We ran DFT-r2SCAN on the (101̄1) surface plane of Mo₃Nb₂ [R3̄m, no. 166] (t_film = 11.2 Å) and found that its average DOS within approximately ±0.2 eV of the Fermi level is 0.767 states/eV per atom.

We ran r²SCAN with HSE06 band edges on sodium-site ytterbium (Yb_Na) in β-sodium gallate (remark: further charges may be stable) and found that its unpaired-electron count n_unp at a net charge of +2 is 1 and its unpaired-electron count n_unp at a net charge of +1 is 0.00.

When the (202̄1) surface plane of Ba₂NO₆H₃ [P6̄2m, no. 189] (outermost layer a half layer of OH, subsurface O) is calculated with DFT-r2SCAN, the outward relaxation of surface H atoms relative to the slab center is 0.64 Å and the outward relaxation of surface O atoms relative to the slab center is -0.03 Å.

We ran HISS on ZnNi₆Hf [P6̄m2, no. 187] and found that its magnetic moment is 0.23 μB per atom.

When SnRh₉Ti₂ [P4/mmm, no. 123] is calculated with DFT-r2SCAN, the average Bader volume per Ti atom is 8.8 Å3, the average Bader volume per Rh atom is 15.6 Å3 and the average Bader volume per Sn atom is 14.2 Å3.

When AmInCs₂I₆ [Fm3̄m, no. 225] is calculated with r²SCAN+rVV10, the cell volume per atom is 48.1 Å³ per atom.

We ran DFT-r2SCAN on CaSr₂BN₃ [P4/mmm, no. 123] (remark: doubtful: two programs disagree under PBEsol) and found that its lowest optical-branch frequency at the BZ center (negative for an imaginary mode) is 73.22 cm^-1.

When Mn₂K₃Br₈ [R3̄m, no. 166] is calculated with r²SCAN+U+rVV10, the Mn magnetic moment is 4.23 μB.

When Zn₃Rh₄Ta₂ [C2/m, no. 12] is calculated with DFT-r2SCAN, the single-crystal elastic constant C44 is 87.4 GPa, the single-crystal elastic constant C55 is 63.5 GPa, the single-crystal elastic constant C66 is 108 GPa, the single-crystal elastic constant C15 is 34.2 GPa, the single-crystal elastic constant C25 is -18.4 GPa and the single-crystal elastic constant C35 is -40.0 GPa.

We ran DFT-r2SCAN on Al₂GaN₃ [Cc, no. 9] and found that its constant-volume specific heat capacity at 298 K is 0.569 J/(g K).

When hole transport in α-silicon nitride is calculated with r²SCAN + spin-orbit coupling, the (S²σ/τ)_max at T = 300 K is 17 ×10¹⁰ W/(m K² s), the (S²σ/τ)_max at T = 600 K is 23 ×10¹⁰ W/(m K² s) and the (S²σ/τ)_max at T = 900 K is 25 ×10¹⁰ W/(m K² s).

We ran r²SCAN + spin-orbit coupling on SrBaTe₄ [P4/nbm, no. 125] (remark: The undoped crystal's own electrons and holes change the coefficient by 10 μV/K or more up to 10¹⁸ per cm³ at 600 K and up to 10¹⁹ at 900 K, and the second set's often at heavier doping and lower temperature too. Those values hang on the gap, and on giving electrons and holes the same relaxation time. r2SCAN usually makes a gap too narrow. HSE06 gives these bands a gap of 0.94 eV) and found that its undoped Seebeck coefficient at 600 K is -23 μV/K and its undoped Seebeck coefficient at 900 K is -27 μV/K.

We ran DFT-PBEsol on Au3Cu2Zn3 [P-62m] and found that its lowest optical-branch frequency at the BZ center (negative for an imaginary mode) is 51.00 cm^-1.

We ran DFT-HSE06 on oxygen-site nitrogen (N_O) in Zr₇Ba₂O₁₆ [R3̄, no. 148] (site (0.01, 0.29, 0.14), multiplicity 18, Wyckoff letter f) and found that its (3+/2+) level relative to the valence band maximum is 0.95 eV, its (3+/2+) level's depth below the conduction band minimum is 4.47 eV, its (2+/+) level relative to the valence band maximum is 1.97 eV, its (2+/+) level's depth below the conduction band minimum is 3.45 eV, its (+/-) level relative to the valence band maximum is 2.06 eV and its (+/-) level's depth below the conduction band minimum is 3.36 eV.

We ran DFT-r2SCAN on ZrAsO₄ [Cm, no. 8] (600 K) and found that its lattice thermal conductivity is 2.3 W/m·K, its lattice thermal conductivity without isotope scattering is 2.3 W/m·K, its lattice thermal conductivity at a grain size of 100 nm is 2.0 W/m·K, its lattice contribution to the thermal diffusivity is 0.92 mm²/s, its CV is 2.53 MJ/(m³ K) and its heat-capacity-weighted anharmonic linewidth (% of frequency) is 5.6.

We ran DFT-r2SCAN on ScCaSi₂ [Amm2, no. 38] and found that its Ca 3d partial density of states at the Fermi level per eV per Ca atom is 0.46, its Sc 3d partial density of states at the Fermi level per eV per Sc atom is 1.09 and its Si 3p partial density of states at the Fermi level per eV per Si atom is 0.23.

We ran r²SCAN+rVV10 on potassium tetrathiomolybdate (K₂MoS₄) [Pnma, no. 62] and found that its minimum molybdenum–sulfur bond distance d_min is 2.18 Å and its minimum potassium–sulfur bond distance d_min is 3.11 Å.

We ran DFT-HSE06 on YNiGa2 [R-3m] and found that its lowest optical-branch frequency at the BZ center (negative for an imaginary mode) is 108.7 cm^-1.

When an yttrium–boron defect pair (Y_Al–B_Al) in wurtzite aluminum nitride is calculated with DFT-r2SCAN, the (+/0) level relative to the valence band maximum is 0.38 eV and the acceptor ionization energy (0/-) is 4.86 eV.

When Sc4Cu2GaAl [R-3m] is calculated with DFT-r2SCAN, the average DOS within approximately ±0.4 eV of the Fermi level is 0.630 states/eV per atom.

When uranium-site vanadium in uranyl chloride (UO₂Cl₂) [Pnma, no. 62] (host decomposition products as atomic reservoirs) is calculated with r²SCAN with HSE06 band edges, the formation energy (EF = Eg/2) is 2.69 eV.

When rubidium hexafluoroniobate (RbNbF₆) [R3̄, no. 148] is calculated with DFT-r2SCAN, the electron band mass is 26.00 mₑ.

When Li6UO6 [R-3m] is calculated with DFT-r2SCAN, the minimum lithium–oxygen bond distance d_min is 1.94 Å and the minimum uranium–oxygen bond distance d_min is 2.09 Å.

We ran DFT-r2SCAN on Zn₂La₃As₆ [C2/m, no. 12] and found that its band center ε_4s − EF of occupied As states is -10.71 eV, its number of electrons in occupied 4p states per As atom is 3.7 and its band center ε_4p − EF of occupied As states is -2.70 eV.

We ran DFT-r2SCAN on IrTi₄N₂ [Cmcm, no. 63] and found that its single-crystal elastic constant C11 is 446 GPa, its single-crystal elastic constant C12 is 154 GPa, its single-crystal elastic constant C13 is 125 GPa, its single-crystal elastic constant C22 is 395 GPa, its single-crystal elastic constant C23 is 160 GPa and its single-crystal elastic constant C33 is 378 GPa.

When Sr4As2N [I4/mmm] is calculated with r²SCAN+SOC (remark: doubtful: the average over energy may be far from the value at the Fermi level itself, and can even change the other way), the average DOS within approximately ±0.2 eV of the Fermi level is 0.679 states/eV per atom.

We ran DFT-HSE06 on N on O's site in YAlO3 [Pnma] (site 8d at 0.21 0.54 0.71) (remark: further charges may be stable) and found that its 0–0 transition energy for electron capture starting from charge state 0 is 5.07 eV, its Franck-Condon shift dFC for capture of an electron by a center of charge 0 is 1.17 eV, its average phonon energy for electron capture in charge state 0 is 69 meV, its lower bound on the Huang–Rhys factor S for electron capture in charge state 0 is 16.8, its classical electron capture barrier ΔEb (initial charge 0) is 3.26 eV and its free-to-bound emission peak (radiative electron capture, initial q = 0) is 3.90 eV.

When SnInAu [P4₂/mmc, no. 131] is calculated with DFT-r2SCAN, the CIE L* is 89, the a* is -2, the b* value is 4 and the chroma in the CIE L*a*b* colour space is 5.

We ran DFT-r2SCAN on the (0001) surface of CaIn2 [P63/mmc] (ending in In over In and, on the other side, ending in Ca over In) and found that its averaged surface energy E_surf is 0.80 J/m^2 and its tensile surface stress averaged over both faces and all in-plane directions is 0.1 N/m.

When RhPd₂Te₆ [C2/m, no. 12] is calculated with r²SCAN+rVV10, the principal component of the electric field gradient at the palladium site is 2.51 ×10²¹ V/m², the ηQ(Pd) is 0.06, the modulus of the palladium nuclear quadrupole coupling e²Qq/h is 40.1 MHz, the highest nuclear quadrupole resonance frequency of palladium is 12.0 MHz, the principal component of the electric field gradient at the rhodium site is 4.31 ×10²¹ V/m² and the ηQ(Rh) is 0.53.

We ran r²SCAN+rVV10 on Sr₂Te₂S₅ [P1̄, no. 2] and found that its single-crystal elastic constant C11 is 52.6 GPa, its single-crystal elastic constant C12 is 27.9 GPa, its single-crystal elastic constant C13 is 21.5 GPa, its single-crystal elastic constant C22 is 56.2 GPa, its single-crystal elastic constant C23 is 24.9 GPa and its single-crystal elastic constant C33 is 56.8 GPa.

We ran DFT-r2SCAN on CaSrSi [Pnma, no. 62] and found that its electron band mass is 0.28 mₑ.